1. NiGa on a c-BN(001) substrate: r2SCAN interface energy 4.42 J/m²
2. PdTe2 on a GaN(0001) substrate: r2SCAN interface energy 1.31 J/m²
3. PtZn on a β-Ga2O3(-201) substrate: r2SCAN interface energy 1.55 J/m²
4. VRh3 on an α-Ga2O3(0001) substrate: r2SCAN interface energy 1.26 J/m²
5. ScNi2 on BeTe(001): r2SCAN interface energy 0.46 J/m²
6. Ag3Sn on a GaN(000-1) substrate: r2SCAN interface energy 1.35 J/m²
7. Ni3Si on a Si(001) substrate, with segregated Mg: r2SCAN interface energy 0.60 J/m²
8. NbCr2 on Ga2AsP(110): r2SCAN interface energy 0.59 J/m²
9. Ni2Ga3 on a β-Ga2O3(001) substrate: r2SCAN interface energy 1.53 J/m²
10. Ti on a SiGe(001) substrate: r2SCAN interface energy -1.18 J/m²
11. Ru on SiGe(001): r2SCAN interface energy -0.16 J/m²
12. HfB2 on a 4H-SiC(0001) substrate: r2SCAN interface energy 1.59 J/m²